Computed values

We ran PBEsol on Pb4S5Se2Sn4Te (Immm) and found that its cell volume V is 843.0 Å³, its number of formula units Z is 2 and its volume per atom is 26.34 Å³.

We ran PET-OMat-S (machine-learned potential) on NaKSe (P4/nmm) and found that its volume of the unit cell (6 atoms) is 192.1 Å³.

When NbO12Y6 (R-3) is calculated with r2SCAN, the volume of the unit cell (hexagonal axes) is 771.6 Å³, the number of formula units Z is 3 and the volume per atom is 13.54 Å³.

We ran SevenNet-0 (machine-learned potential) on HgS5Zn4 (R3m) and found that its cell volume (hexagonal axes, 30 atoms) is 644.0 Å³ and its volume per atom is 21.47 Å³.

When Ru3ScSi2 (P6/mmm) is calculated with r2SCAN, the volume of the conventional unit cell (6 atoms) is 92.34 Å³ and the volume per atom is 15.39 Å³.

We ran PET-OMat-S (machine-learned potential) on HfN (P6_3/mmc) and found that its volume of the unit cell (4 atoms) is 46.86 Å³.

When Ge2Na2O7Th (C2/c) is calculated with r2SCAN, the unit cell volume (Z = 4) is 703.7 Å³.

We ran r2SCAN+SOC on In3Al2AsSb4 (R3m) and found that its unit cell volume (hexagonal axes) is 942.9 Å³ and its number of formula units Z is 3.

When As4B2GaIn (Amm2) is calculated with PBEsol, the unit cell volume is 303.1 Å³ and the number of formula units Z is 2.

We ran r2SCAN+rVV10 on NiS2Se3Ta2 (Cmcm) and found that its cell volume V (32 atoms) is 676.2 Å³ and its volume per atom is 21.13 Å³.

When SnGe2O6 (P-31m) is calculated with r2SCAN, the volume of the conventional unit cell is 90.99 Å³, the number of formula units Z is 1 and the volume per atom is 10.11 Å³.

When ullmannite-type BiIrSe is calculated with r2SCAN+rVV10, the unit-cell volume (12 atoms) is 252.2 Å³.

When Ni3Sc5Y2 (Cmc2_1) is calculated with r2SCAN, the unit-cell volume (Z = 4) is 856.4 Å³ and the volume per atom is 21.41 Å³.

When SnGeS2Se2 (Cm) is calculated with HSE06+D3, the cell volume is 279.3 Å³, the number of formula units Z is 2 and the volume per atom is 23.28 Å³.

We ran PET-OMat-S (machine-learned potential) on FeNiPd2 (I4/mmm) and found that its unit cell volume (Z = 2) is 107.8 Å³.

We ran r2SCAN+rVV10 on In2Pa2Se5 (Cmce) and found that its conventional cell volume is 985.7 Å³ and its number of atoms in the cell is 36.

When CdCl4Hg2 (C2/m) is calculated with HSE06+D3, the unit cell volume is 360.9 Å³ and the number of atoms in the cell is 14.

When Cs2Ta3I9 (C2/m) is calculated with rev-vdW-DF2, the unit cell volume is 2124 Å³, the number of formula units Z is 4 and the volume per atom is 37.92 Å³.

We ran PBE+D3(BJ) on AlPS4 (P-42c) and found that its cell volume is 279.8 Å³ and its number of atoms in the cell is 12.

We ran r2SCAN+rVV10 on Ga2S3 (R-3m) and found that its cell volume (hexagonal axes, 15 atoms) is 282.9 Å³.

When CuMn2NaO6 (P6_3/mcm) is calculated with r2SCAN, the volume of the unit cell is 240.0 Å³ and the number of atoms in the cell is 20.

We ran r2SCAN+rVV10 on BeCl2 (I-42d) and found that its unit cell volume is 239.8 Å³ and its number of atoms in the cell is 12.

When Ag2Cu3NiSn2 (Pm) is calculated with PBE, the volume of the unit cell (Z = 1) is 127.6 Å³ and the volume per atom is 15.95 Å³.

We ran OFR2 on F6HfNb (I4/mmm) and found that its unit cell volume (Z = 2) is 279.4 Å³.